Simulation summary

Crystal & Symmetry & Theory & Result \\
\hline
Mg3RhPd2 & P4/mmm & DFT-r2SCAN & resistivity times mean free path along worst axis 16.9 ×10⁻¹⁶ Ω m² \\
Hf2TiIr2In3 & Amm2 & DFT-r2SCAN & resistivity times mean free path along worst axis 70.9 ×10⁻¹⁶ Ω m² \\
ScCo2NiB & P4/mmm & DFT-r2SCAN & resistivity times mean free path along worst axis 62.2 ×10⁻¹⁶ Ω m² \\
Ni7GeSb2 & I4/mmm & DFT-r2SCAN & resistivity times mean free path along worst axis 22.7 ×10⁻¹⁶ Ω m² \\
LaYAu2Ge2 & P3m1 & DFT-r2SCAN & resistivity times mean free path along worst axis 124 ×10⁻¹⁶ Ω m² \\
YPdAl & Pbcm & DFT-r2SCAN & resistivity times mean free path along worst axis 21.2 ×10⁻¹⁶ Ω m² \\
Ta2Pd9Sn & P4/mmm & DFT-r2SCAN & resistivity times mean free path along worst axis 38.6 ×10⁻¹⁶ Ω m² \\
ZrMo2Mn9 & Cm & DFT-r2SCAN & resistivity times mean free path along worst axis 43.9 ×10⁻¹⁶ Ω m²; spin polarisation of current -19 % \\
Pt2AuZn & R-3m & DFT-r2SCAN & resistivity times mean free path along worst axis 14.1 ×10⁻¹⁶ Ω m² \\
YAgPb & P-62m & DFT-r2SCAN & resistivity times mean free path along worst axis 153 ×10⁻¹⁶ Ω m² \\
Zr6N5 & C2/m & DFT-r2SCAN & resistivity times mean free path along worst axis 21.1 ×10⁻¹⁶ Ω m² \\
Ta2Mo3 & R-3m & DFT-r2SCAN & resistivity times mean free path along worst axis 12.9 ×10⁻¹⁶ Ω m² \\
ZrNiRhSi2 & I-4m2 & DFT-r2SCAN & resistivity times mean free path along worst axis 20.3 ×10⁻¹⁶ Ω m² \\
La2Ru2I & P6_3/mmc & r²SCAN+rVV10 & resistivity times mean free path along worst axis 428 ×10⁻¹⁶ Ω m²; spin polarisation of current -22 % \\
Zr4PdZn & P4/mmm & DFT-r2SCAN & resistivity times mean free path along worst axis 21.2 ×10⁻¹⁶ Ω m² \\
Y2Co3Ru & P63/mmc & DFT-r2SCAN & resistivity times mean free path along worst axis 28.8 ×10⁻¹⁶ Ω m² \\
Zr2Pd2Au & Cmcm & DFT-r2SCAN & resistivity times mean free path along worst axis 19.8 ×10⁻¹⁶ Ω m² \\
CaAgSi2 & Cmcm & DFT-r2SCAN & resistivity times mean free path along worst axis 35.7 ×10⁻¹⁶ Ω m² \\
YAu4Zn2 & I4/mmm & DFT-r2SCAN & resistivity times mean free path along worst axis 13.2 ×10⁻¹⁶ Ω m² \\
La2RuZn & Amm2 & DFT-r2SCAN & resistivity times mean free path along worst axis 28.3 ×10⁻¹⁶ Ω m² \\
ScMnRu & Imma & DFT-r2SCAN & resistivity times mean free path along worst axis 19.2 ×10⁻¹⁶ Ω m² \\
TiGeSe & P4/nmm & DFT-r2SCAN & resistivity times mean free path along worst axis 191 ×10⁻¹⁶ Ω m² \\
La3Rh4Sb4 & Immm & DFT-r2SCAN & resistivity times mean free path along worst axis 44.1 ×10⁻¹⁶ Ω m² \\
Ti12TaSn3 & Pmmm & DFT-r2SCAN & resistivity times mean free path along worst axis 32.7 ×10⁻¹⁶ Ω m²; spin polarisation of current 27 % \\
BaIn2Al2 & I4/mmm & DFT-r2SCAN & resistivity times mean free path along worst axis 63.4 ×10⁻¹⁶ Ω m² \\
Ca2Zn5Ga3 & Ibam & DFT-r2SCAN & resistivity times mean free path along worst axis 14.7 ×10⁻¹⁶ Ω m² \\
Au4Ga2Sn & Cmmm & DFT-r2SCAN & resistivity times mean free path along worst axis 12.2 ×10⁻¹⁶ Ω m² \\
YGa2 & Imma & DFT-r2SCAN & resistivity times mean free path along worst axis 20.7 ×10⁻¹⁶ Ω m² \\
Zn2Ga6Al3 & R-3m & DFT-r2SCAN & resistivity times mean free path along worst axis 11.1 ×10⁻¹⁶ Ω m² \\
La2Ir3CuGe4 & P-4m2 & DFT-r2SCAN & resistivity times mean free path along worst axis 55.0 ×10⁻¹⁶ Ω m² \\
LaCuAu & P-6m2 & DFT-r2SCAN & resistivity times mean free path along worst axis 16.6 ×10⁻¹⁶ Ω m² \\
In2Nb3S6 & R32 & r²SCAN+rVV10 & resistivity times mean free path along worst axis 480 ×10⁻¹⁶ Ω m² \\